Calculated properties

crystal, symmetry, case, theory, remark, result
AgCuZnSiTe₃Se, P1, -, DFT (PBEsol), -, volume 26 Å³ per atom
K₂TlPuBr₆, P2₁/c, -, r²SCAN+U, -, nearest neighbours (Pu–Br) 2.88 Å; nearest neighbours (Tl–Br) 3.24 Å; nearest neighbours (K–Br) 3.30 Å
C₃₂H₂₈F₆N₈O₄Zn, P-1, "V_H, Wyck. 2i, x/a = 0.15, y/b = 0.69, z/c = 0.35", r²SCAN+rVV10 with HSE06 band edges, further charges may be stable, zero phonon line (hole capture at charge -1) 3.66 eV; relaxation energy (hole capture at charge -1) 0.69 eV; mean phonon energy (hole capture at charge -1) 109 meV; classical barrier to nonradiative capture (hole capture at charge -1) 3.17 eV; emission peak if radiative (hole capture at charge -1) 2.97 eV; emission width at 300 K (hole capture at charge -1) 0.66 eV
TaCr2, P63/mmc, -, r2SCAN meta-GGA, -, resistivity times mean free path along worst axis 15.3 ×10⁻¹⁶ Ω m²
BaRh2Bi2, P21/m, -, r²SCAN+rVV10, -, absorption of a small sphere in water (400 to 700 nm) 26 μm²/μm³; absorption of a small sphere in water (700 to 1350 nm) 6.4 μm²/μm³
lithium hexafluorozirconate, C2/c, -, r2SCAN meta-GGA, -, bulk modulus 76 GPa
dicalcium ruthenate, Pbca, -, r2SCAN meta-GGA, -, magnetic moment 0.0 μB per atom
ScZr₈Co₉Ni₃Sn₉, P31m, -, r2SCAN meta-GGA, -, largest atomic moment 1.34 μB; magnetisation 0.04 T; size of the spin polarisation at Fermi level 67 %
IrIn₃, P4₂/mnm, -, r²SCAN+rVV10, -, volume 22 Å³ per atom
K₂GeSi₆O₁₅, Cc, -, r²SCAN shifted to the HSE06 gap, -, onset of direct absorption at 1 per μm 7.31 eV; calculated onset above band gap 0.79 eV; onset of direct absorption at 10 per μm 8.34 eV; direct absorption at 589 nm 0.00 per μm; efficiency of an ideal solar cell 0.5 μm thick by direct absorption 0.0 %
Rb₂AlNp₃O₁₂, R-3m, -, r2SCAN meta-GGA, -, states at Fermi level with spin-orbit coupling 0.67 per eV per atom
Ti₄V₂Mo, R-3m, -, r2SCAN meta-GGA, -, log moment slope with log volume 1.93; hydrostatic bulk modulus 128 GPa
BaC₆, P6₃/mmc, (0001) surface, r2SCAN meta-GGA, -, surface energy 0.5 J/m²
BiScO4, Cmmm, interstitial Bi, r²SCAN with HSE06 band edges, -, zero phonon line (electron capture at charge +4) 0.88 eV; relaxation energy (electron capture at charge +4) 0.41 eV; mean phonon energy (electron capture at charge +4) 44 meV; lower bound on the Huang Rhys factor (electron capture at charge +4) 9.3; classical barrier to nonradiative capture (electron capture at charge +4) 0.14 eV; emission peak if radiative (electron capture at charge +4) 0.47 eV
β-beryllium oxide, -, "V_O, in the growth environment that most promotes this defect", r²SCAN with HSE06 band edges, further charges may be stable, formation energy with Fermi level at valence band top (charge +2) -5.99 eV; formation energy with Fermi level at valence band top (charge +1) -2.17 eV; formation energy with Fermi level at valence band top (charge 0) 1.93 eV; formation energy with Fermi level at valence band top (charge -1) 10.25 eV; formation energy with Fermi level at valence band top (charge -2) 18.11 eV
Rb₆AlSb₃, P2₁/m, -, r2SCAN meta-GGA, "The slope is steeper than 3 meV/K, far beyond any that we have tested, so it's doubtful; By 300 K the gap moves by over half of itself, which is too much for a theory of second order", Frohlich coupling (hole) 3.1; Frohlich coupling (electron) 1.2
non-crystalline ZrSi (atomic ratio Zr:Si = 68:32), -, -, r2SCAN meta-GGA, a learned potential made the glass; this method failed its lab check, total thermal conductivity (600 K) 8.00 W/(m K)
CsBiMoSe₅, P1, -, r2SCAN meta-GGA, -, formation energy -0.7 eV per atom
YScPtZn, F-43m, -, r2SCAN meta-GGA, -, formation energy -0.8 eV per atom
ScZr₅Ga₃, P6₃/mcm, -, r2SCAN meta-GGA, -, bulk modulus 106 GPa
La12SnGe4S28, P1, -, r2SCAN meta-GGA, -, formation energy -1.9 eV per atom
GeRuS, Pmn2₁, -, r2SCAN meta-GGA, -, mean on site force constant (Ge) 181 N/m; mean on site force constant (Ru) 289 N/m; mean on site force constant (S) 212 N/m
Mn₂HfO₆, P-31m, -, HSE06 hybrid DFT, -, calculated least direct gap 3.76 eV
CsAg₂TaS₄, Ama2, -, r²SCAN+rVV10, -, volume 28 Å³ per atom